Simulation summary

We ran PBEsol on PtCu6 in No. 139 and found that its density of states within about 0.4 eV of the Fermi level is 0.390 states/eV per atom.
We ran r2SCAN on Sc2Ir3Rh3B4 in No. 10 and found that its density of states within about 0.4 eV of the Fermi level is 0.365 states/eV per atom.